tetragonal Ca<sub>4</sub>Pd<sub>3</sub>Sb<sub>8</sub> in P-4m2 was studied in r2SCAN+rVV10, where its Ca 3d partial density of states at the Fermi level per eV per Ca atom equals 0.35, its Pd 4d partial density of states at the Fermi level per eV per Pd atom equals 0.32, its Sb 5s partial density of states at the Fermi level per eV per Sb atom equals 0.027 and its Sb 5p partial density of states at the Fermi level per eV per Sb atom equals 0.58. Within DFT (r2SCAN), wurtzite BeS (biaxially strained by -0.75% in the (11-20) plane) is found to have a lowest zone-centre optic mode frequency (negative when imaginary) of 164.6 1/cm. orthorhombic Al<sub>4</sub>CoLa in Pmma was studied in r2SCAN+SOC (remark: The undoped crystal's own electrons and holes change the coefficient by 10 μV/K or more up to 10²⁰ per cm³ at 300 K, up to 10²¹ at 600 K and up to 10²¹ at 900 K, and the second set's often at heavier doping and lower temperature too. Those values, of which some even have their sign reversed, hang on the overlap, and on giving electrons and holes the same relaxation time. HSE06 gives these bands no gap), where its conductivity-to-relaxation-time ratio (undoped, c direction, 300 K) equals 74 ×10¹⁸ per Ω m s, its conductivity-to-relaxation-time ratio (undoped, c direction, 600 K) equals 78 ×10¹⁸ per Ω m s and its conductivity-to-relaxation-time ratio (undoped, c direction, 900 K) equals 83 ×10¹⁸ per Ω m s. the Ga (010)–rock salt-type NbC (110) interface was studied in r2SCAN+rVV10, where its reversible work per unit area to separate the interface into two free surfaces equals 2.95 J m⁻², its θ<sub>c</sub> equals 0 ° and its equilibrium interfacial distance d<sub>0</sub> equals 1.93 angstrom. monoclinic Ca<sub>3</sub>GaN<sub>3</sub> in P2<sub>1</sub>/c was studied in hybrid DFT (HSE06), where its computed energy gap equals 3.36 eV. tetragonal KMnSb in P4/nmm was studied in r2SCAN+rVV10, where its mean phonon frequency ⟨ω⟩ for K atoms equals 117 1/cm, its mean phonon frequency ⟨ω⟩ for Mn atoms equals 148 1/cm and its mean phonon frequency ⟨ω⟩ for Sb atoms equals 106 1/cm. orthorhombic Br<sub>5</sub>ClIn<sub>6</sub> in Immm was studied in r2SCAN+rVV10 shifted to the HSE06 gap, where its computed absorption onset energy minus bandgap equals 0.02 eV, its photon energy at which the direct absorption coefficient reaches 10 μm⁻¹ equals 2.90 eV, its 589 nm absorption coefficient due to k-conserving transitions equals 5.7 per μm and its maximum theoretical PV efficiency for a 0.5-micrometer-thick absorber (direct absorption only) equals 31.9 %. tetragonal MgPd<sub>5</sub>S in P4/mmm was studied in DFT (r2SCAN), where its ε<sub>2</sub> at 0.5 eV excluding the intraband (Drude) term equals 19, its ε<sub>2</sub> at 0.75 eV excluding the intraband (Drude) term equals 31, its ε<sub>2</sub> at 1 eV excluding the intraband (Drude) term equals 37, its ε<sub>2</sub> at 1.25 eV excluding the intraband (Drude) term equals 57, its ε<sub>2</sub> at 1.5 eV excluding the intraband (Drude) term equals 48 and its ε<sub>2</sub> at 2 eV excluding the intraband (Drude) term equals 20.